MgFeSn2O6 [P1]; r2SCAN+U; me* at 20° from b 0.30 mₑ; CB effective mass me* at 17° from the a* direction 0.31 mₑ; effective mass of electrons at an angle of 23° to the normal of the ab plane 0.32 mₑ
YRb3F7 [Cm]; r²SCAN; electron effective mass along b 6.8 mₑ; CB effective mass me* at 6° from the a* direction 7.5 mₑ; conduction-band effective mass at 6° from the c axis 13 mₑ
Cs2PtI4 [I4/mmm]; r2SCAN+rVV10; in-plane (ab) electron effective mass 0.47 mₑ
Cu6La2Ba4O13 [Fmmm]; r²SCAN; electron effective mass me* along the a direction 0.57 mₑ; electron effective mass along b 0.71 mₑ; effective mass of electrons along the crystallographic c axis 6.8 mₑ
Ga2CoO4 [P4_122]; r2SCAN+U; in-plane (ab) electron effective mass 0.29 mₑ; effective mass of electrons along the crystallographic c axis 0.30 mₑ
HoNd2Tl3S6 [C2/m]; r2SCAN+rVV10; electron m* at 2° relative to the a axis 0.65 mₑ; electron effective mass along b 0.82 mₑ; effective mass of electrons at an angle of 2° to the normal of the ab plane 5.0 mₑ
CaP [P-62m]; r²SCAN; in-plane (ab) electron effective mass 2.7 mₑ; effective mass of electrons along the crystallographic c axis 0.12 mₑ
N2H4·H2O [P3121]; r2SCAN+rVV10; in-plane (ab) electron effective mass 1.6 mₑ; effective mass of electrons along the crystallographic c axis 0.76 mₑ
Tl2InAlF6 [R-3]; r²SCAN; in-plane (ab) electron effective mass 0.67 mₑ; effective mass of electrons along the crystallographic c axis 0.46 mₑ
NiFe2Br6Cl2 [P-3]; r2SCAN+U+rVV10; in-plane (ab) electron effective mass 7.1 mₑ; effective mass of electrons along the crystallographic c axis 38 mₑ
Li3AlAs2 [Ibam]; r²SCAN; electron effective mass along b 0.40 mₑ; electron effective mass me* along the a direction 0.59 mₑ; effective mass of electrons along the crystallographic c axis 1.4 mₑ
AlZnKF6 [Pnma]; r²SCAN; electron effective mass me* along the a direction 0.55 mₑ; effective mass of electrons along the crystallographic c axis 0.59 mₑ; electron effective mass along b 0.60 mₑ